First-principles data

* BaTaF7 (Pa-3), Ti on the Ta site, at the chemical potential limit most favorable to the defect: r²SCAN with HSE06 band edges (remark: further charges may be stable) formation energy with Fermi level in mid gap 0.17 eV
* BeCu2GeS4 (I-4), -1.5% equibiaxial strain in (001): HSE06 calculated band gap 2.5 eV
* Sc2IrCu (Fm-3m): PBEsol elastic constant C44 65.78 GPa, Poisson's ratio (Hill average) 0.341, longitudinal speed of sound in a polycrystal 4.819 km/s, transverse speed of sound in a polycrystal 2.367 km/s, elastic Debye temperature 311.7 K
* InSnBr3 (R-3), (10-10) face, 4.5 Å thin film: HSE12s calculated band gap 3.5 eV
* C11H11BrN2O2 (P2_1): r²SCAN+rVV10 hole mass (at 2° from a) 1.2 m_e, hole mass (along b) 6.9 m_e, hole mass (at 2° from the normal to the ab plane) 16 m_e
* Cs2AlF6 (Fm-3m): HSE06 calculated least direct gap 0.94 eV
* Pr2HfS5 (Pnma): r²SCAN electrons per atom (filled shells, Pr 5d) 1.8, electrons per atom (filled shells, Hf 5d) 2.5, electrons per atom (filled shells, S 3p) 4.7, band centre from the valence band top (filled shells, S 3p) -2.50 eV
* Mg2NiIr5B2 (P4/mbm), (310) surface, ending in Ni2Ir2B2 over Mg: r²SCAN work function 4.8 eV
* Na2SrCl4 (Cmcm): r²SCAN+rVV10 shear modulus 15.1 GPa, Young's modulus 38.6 GPa, Poisson ratio 0.28, density 2.70 g/cm³, hydrostatic bulk modulus 28.6 GPa, universal anisotropy index 0.43
* Cu2SnO2 (C2/c): HSE06 calculated smallest direct gap 1.931 eV
* monoclinic RbH2PO4 (P2_1/m), valence-band holes: r²SCAN with spin–orbit coupling (remark: The holes are so heavy that they may hop rather than move in bands, which the calculation assumes) Seebeck coefficient at 900 K (doping 1e+18 per cm³) 804 μV/K, Seebeck coefficient at 900 K (doping 1e+19 per cm³) 605 μV/K, Seebeck coefficient at 900 K (doping 1e+20 per cm³) 407 μV/K, Seebeck coefficient at 900 K (doping 1e+21 per cm³) 208 μV/K
* MgPtGe (Pnma): r²SCAN resistivity times mean free path along worst axis 20.7 ×10⁻¹⁶ Ω m²
* tetragonal AlInAs2 (001) [zincblende (100)]/monoclinic Li3TaO4 (001) interface: r²SCAN+rVV10 with HSE06 band edges valence offset (film less substrate) 3.17 eV, conduction offset (film less substrate) -1.59 eV
* NaCePu2S4 (P2/m): r²SCAN field gradient Vzz (Na) -0.10 ×10²¹ V/m², field gradient's asymmetry (Na) 0.98, quadrupole coupling size (Na) 0.240 MHz, highest NQR line (Na) 0.138 MHz
* Mn4NiAuN2 (P-6m2): r²SCAN bulk modulus 143 GPa
* anti-CdI2-type Ti2O: RPA@r²SCAN formation energy -1.9 eV/atom
* SnSi3 (P3m1): TASK calculated band gap 0.5 eV
* Sr2AgCl6 (P2_1/c): r²SCAN+rVV10 site moments (Ag) 0.38 μB
* Ge–As–S glass (29 at.% Ge, 34 at.% As and 37 at.% S): r²SCAN+rVV10 (remark: a learned potential made the glass; its conductivities tend to be high) Cahill-Pohl minimum thermal conductivity at 300 K 0.41 W/(m K), Cahill-Pohl minimum thermal conductivity at high temperature 0.42 W/(m K), longitudinal speed of sound 3.04 km/s, transverse speed of sound 1.73 km/s
* CMn2 (P-3m1), on the lattice of CV2: HSE06 lowest optical phonon at the zone centre (negative if imaginary) 227.5 cm⁻¹
* CTe2 (Pbcn): r²SCAN+D3(BJ) (remark: doubtful) electron effective mass 0.70 m_e
* HfTa4Fe5 (P4/mmm): r²SCAN states at the Fermi level per eV per atom of its element (Hf 5d) 0.41, states at the Fermi level per eV per atom of its element (Ta 5d) 0.57, states at the Fermi level per eV per atom of its element (Fe 3d) 0.45
* RbCdBr3 (Pnma), (011) face, Br termination above Cd: r²SCAN+rVV10 filled surface states above valence top 0.23 eV, tensile surface stress averaged over directions 0.1 N/m
* Zr2Mo2CN (P2/m): SevenNet-0 (machine-learned potential) shear modulus (Hill average) 72.18 GPa, Young's modulus (Hill average) 194.2 GPa, Poisson's ratio (Hill average) 0.345, longitudinal speed of sound in a polycrystal 6.303 km/s, transverse speed of sound in a polycrystal 3.064 km/s, elastic Debye temperature 421.2 K